DFT results

formula  symmetry  method  remark  result
orthorhombic Fe2PdPt3Ni2  Pmmm, orthorhombic  GGA-PBEsol  -  net magnetic moment per formula unit 9.50 μB
orthorhombic Ca2VO3  Immm, orthorhombic  MS1  -  total spin moment 0.00 μB/formula unit
monoclinic Mg2FeNb2O8  C2/c, monoclinic  r2SCAN+U  the magnetic order is undecided  total magnetic moment per formula unit 4.00 μB
rhombohedral Mn3Sn2S2  R-3m, rhombohedral  HSE  -  magnetic moment per formula unit 9.28 μB